Y2CoIrAl4 (Amm2); r²SCAN; elastic tensor component C11 162 GPa; elastic tensor component C12 93.4 GPa; elastic tensor component C13 63.3 GPa; elastic tensor component C22 186 GPa; elastic tensor component C23 65.6 GPa; elastic tensor component C33 127 GPa